Calculations on hexagonal TaVB4 (space group P6/mmm, no. 191) with r2SCAN yield a mass per unit volume of 8.986 g/cm3, a mean nearest-neighbor separation of 1.962 angstrom, a unit-cell parameter a of 3.049 angstrom, a lattice parameter c of 6.314 angstrom and a mean distance d_avg of the 12 nearest atoms from the Ta site of 2.421 angstrom.
Calculations on Sc2Hf8Sn2N9 (space group P4/mmm) with r2SCAN yield a mass per unit volume of 10.66 g/cm3, an energy of cohesion of 6.81 eV/atom and a DOS at the Fermi level of 0.283 per eV per atom.
Calculations on rhombohedral AuPbAs (space group R3m, no. 160) with r2SCAN yield a mass per unit volume of 8.250 g/cm3, a mean nearest-neighbor separation of 2.494 angstrom, a unit-cell parameter a of 4.191 angstrom, a lattice parameter c of 19.02 angstrom and a mean distance d_avg of the 4 nearest atoms from the Pb site of 2.715 angstrom.
Calculations on Ge3Si (space group Pmma) with r2SCAN yield a mass per unit volume of 4.62 g/cm3, a decomposition energy ΔEd (compound minus competing phases) of 6 meV per atom and an energy of cohesion of 4.07 eV/atom.
With r2SCAN+rVV10, we obtain for monoclinic Cu4OI2 (space group C2, no. 5) a mass per unit volume of 5.98 g/cm3, a decomposition energy ΔEd (compound minus competing phases) of 54 meV per atom, an energy of cohesion of 3.47 eV/atom and a DOS at the Fermi level of 0.09 per eV per atom.
With PBEsol, we obtain for tetragonal FeCo2Ni2 (space group P4/n, no. 85) (superlattice with a 2 + 2 repeat) a mass per unit volume of 9.180 g/cm3, a mean nearest-neighbor separation of 2.439 angstrom, a unit-cell parameter a of 5.497 angstrom, a lattice parameter c of 6.970 angstrom, an average distance from Ni to its 12 nearest neighbors of 2.462 angstrom and an average distance from Co to its 12 nearest neighbors of 2.457 angstrom.
Calculations on La2NiIr3Sb4 (space group P-4m2) with r2SCAN yield a mass per unit volume of 10.7 g/cm3.
Calculations on trigonal BeMnO2 (space group P3121, no. 152) with r2SCAN+U yield a mass per unit volume of 4.27 g/cm3 and a decomposition energy ΔEd (compound minus competing phases) of 114 meV per atom.
With r2SCAN, we obtain for hexagonal HoRh6Ge4 (space group P-6m2, no. 187) a mass per unit volume of 10.58 g/cm3, a decomposition energy ΔEd (compound minus competing phases) of -37 meV per atom and a DOS at the Fermi level of 0.35 per eV per atom.
Calculations on full-Heusler ZrCo2Ga (space group Fm-3m, no. 225) (-1% equibiaxial strain in (001)) with PBEsol yield a mass per unit volume of 8.750 g/cm3, a mean nearest-neighbor separation of 2.581 angstrom, a minimum first-shell coordination distance d_min of Co of 2.581 angstrom, a maximum first-shell bond length around cobalt of 2.581 angstrom and an out-of-plane strain ε⊥ for the (001) orientation of 1.140 %.
Calculations on amorphous Ge19Te26Se55 with r2SCAN+rVV10 (remark: a learned potential made the glass) yield a mass density ρm of 4.658 g/cm3, a Young modulus of 16.681 GPa, an average CN of 2.400, an average bond distance of 2.471 angstrom and a formation energy per atom (E_form) of -0.072 eV/atom.
When TiSe2 (P-3m1) is measured, the density is 5.26 g/cm³ (hexagonal). Calculations on 1T-TiSe2 (space group P-3m1) with r2SCAN+D4 yield a mass per unit volume of 5.10 g/cm3, a decomposition energy ΔEd (compound minus competing phases) of -42 meV per atom and a DOS at the Fermi level of 0.16 per eV per atom.
Calculations on trigonal Si9C7 (space group P3m1, no. 156) with r2SCAN+rVV10 yield a mass per unit volume of 3.107 g/cm3, a mean nearest-neighbor separation of 1.884 angstrom, a unit-cell parameter a of 2.830 angstrom, a lattice parameter c of 25.96 angstrom and an average distance from the Si site to its first coordination shell of 2.356 angstrom.
Calculations on rhombohedral ThSc2Fe9 (space group R-3m, no. 166) with r2SCAN yield a mass per unit volume of 7.69 g/cm3, a decomposition energy ΔEd (compound minus competing phases) of 6 meV per atom, an energy of cohesion of 4.74 eV/atom and a DOS at the Fermi level of 0.54 per eV per atom.
With r2SCAN+rVV10, we obtain for amorphous (SnO2)0.488(In2O3)0.22(SiO2)0.293 (remark: a learned potential made the glass) a mass density ρm of 5.706 g/cm3, a Young modulus of 99.686 GPa, a mean number of nearest neighbours around a cation of 5.308, an average bond distance of 2.017 angstrom and a formation energy per atom (E_form) of -2.036 eV/atom.
Calculations on monoclinic K2CuVSe2S2 (space group C2, no. 5) with r2SCAN yield a mass per unit volume of 3.27 g/cm3, a decomposition energy ΔEd (compound minus competing phases) of 8 meV per atom and an energy of cohesion of 3.78 eV/atom.
Experiment gives K2SiO3 (orthorhombic) a density of 2.417 g/cm³. With r2SCAN, we obtain for orthorhombic potassium metasilicate (space group Cmcm, no. 63) a mass per unit volume of 2.59 g/cm3, a decomposition energy ΔEd (compound minus competing phases) of 20 meV per atom and an energy of cohesion of 5.00 eV/atom.
Calculations on monoclinic Ca3Co2O6 (space group C2/c, no. 15) with r2SCAN+U yield a mass per unit volume of 4.50 g/cm3.
Calculations on monoclinic RuIrO3 (space group P21/c, no. 14) with r2SCAN yield a mass per unit volume of 10.31 g/cm3, a decomposition energy ΔEd (compound minus competing phases) of 77 meV per atom, an energy of cohesion of 5.32 eV/atom and a DOS at the Fermi level of 0.44 per eV per atom.
With r2SCAN+rVV10, we obtain for CuAuGeSe3 (space group Pna21) a mass per unit volume of 6.88 g/cm3, a decomposition energy ΔEd (compound minus competing phases) of 59 meV per atom and an energy of cohesion of 3.54 eV/atom.
Calculations on amorphous Hf0.57Al0.43O1.343N0.295 with r2SCAN+rVV10 (remark: a learned potential made the glass) yield a dens. of 7.36 g/cm3.
With r2SCAN+rVV10, we obtain for amorphous Ge15Te17S68 (remark: a learned potential made the glass) a mass density ρm of 3.134 g/cm3, a Young modulus of 13.495 GPa, an average CN of 2.320, an average bond distance of 2.269 angstrom and a formation energy per atom (E_form) of -0.067 eV/atom.
Measurements on VO2 (P21/c) find a density of 4.68 g/cm³. Calculations on cubic vanadium(IV) oxide (space group F-43m, no. 216) with r2SCAN+U yield a mass per unit volume of 2.00 g/cm3 and a decomposition energy ΔEd (compound minus competing phases) of 128 meV per atom.
With r2SCAN, we obtain for orthorhombic Co2UN2 (space group Pmmn, no. 59) a mass per unit volume of 10.52 g/cm3, a decomposition energy ΔEd (compound minus competing phases) of 157 meV per atom, an energy of cohesion of 5.68 eV/atom and a DOS at the Fermi level of 0.71 per eV per atom.